Calculated properties

Formula; Theory; Remark; Result
BaCO3(101) deposited on cubic ZrO2(110), lattice match 2; r2SCAN+rVV10; -; "work of separation per unit area 1.21 J m-2; minimum interfacial distance 2.21 Å; interface dipole barrier -1.08 eV"
BL TaMoS4; r2SCAN+rVV10; this method failed a lab check: work of separation; separation energy per unit area 0.374 J m-2
Na(111) deposited on MoSe2(0001); r2SCAN+rVV10; this method failed a lab check: work of separation; work of separation per unit area 0.557 J m-2
Pc Ag2ZnSiS4(010) on Pm-3m BaSnO3(100); r2SCAN+rVV10; -; "work of separation per unit area 0.898 J m-2; minimum interfacial distance 1.97 Å; interface dipole barrier 1.13 eV"